DFT results

With GGA-PBEsol, we obtain for tetragonal VO₂ (space group I4/m) (remark: other calculations of this phase find no net moment) a total spin moment of 1.00 μB per formula unit.